[r2SCAN meta-GGA] Ta4SiC2 (space group Cmcm): shear modulus = 126 GPa, elastic modulus = 326 GPa